Simulation summary

crystal; space group; functional; ω_p [eV]; Fermi velocity v_F (rms) [×10⁵ m/s]; interconnect figure of merit ρλ [×10⁻¹⁶ Ω m²]; lowest Drude plasma frequency [eV]; largest principal plasma frequency [eV]; ρ × λ (best axis) [×10⁻¹⁶ Ω m²]
tetragonal Ag₂MgY₂; P4/mbm; r2SCAN; 4.05; 3.77; 12.9; 3.94; 4.24; 10.2
monoclinic Ga₂Ba₃; C2/c; r2SCAN; 1.51; 2.49; 58.6; 1.33; 1.82; 43.6
orthorhombic Al₄NiY; Pmma; r2SCAN; 3.29; 3.96; 19.7; 2.99; 3.47; 17.1
monoclinic Co₃V₄Ta₂C₃; C2/c; r2SCAN; 2.36; 2.13; 20.3; 2.04; 2.69; 16.5
monoclinic Fe₅Zr₃P₄; Pm; r2SCAN; 1.28; 1.50; 48.1; 0.71; 1.69; 29.8
rhombohedral MnZn₂CsI₈; R3̄; r2SCAN+U+rVV10; 0.86; 1.13; 85.6; 0.51; 1.00; 68.7
tetragonal BiSnCa₂; P4/mmm; r2SCAN+rVV10; 6.41; 11.1; 13.9; 3.01; 7.56; 10.2
rhombohedral Au₃PdMg₄; R3̄m; r2SCAN; 7.17; 11.5; 11.5; 6.18; 7.61; 10.4
hexagonal RhHfGe; P6̄2m; r2SCAN; 2.87; 3.04; 19.4; 2.35; 3.70; 13.4
tetragonal PtRu₃Y₂Si₄; P4̄m2; r2SCAN; 3.97; 5.34; 17.4; 3.66; 4.53; 14.7
Ba2Pt2Au; Immm; r2SCAN; 3.34; 5.95; 28.7; 2.00; 4.25; 22.0
trigonal Zn₆PtMg₂; P3̄m1; r2SCAN; 5.93; 8.37; 12.8; 5.61; 6.52; 10.5